{"compound": "interface of Ge0.4375Si0.5625 with Ge0.84375Si0.15625 grown on Ge(001)", "method": "HSE06 with spin–orbit coupling", "conduction band lineup (Ge0.84375Si0.15625 measured from Ge0.4375Si0.5625) [eV]": 0.424, "valence band lineup (Ge0.4375Si0.5625 measured from Ge0.84375Si0.15625) [eV]": -0.220, "calculated band gap of Ge0.4375Si0.5625 [eV]": 0.640, "calculated band gap of Ge0.84375Si0.15625 [eV]": 0.844}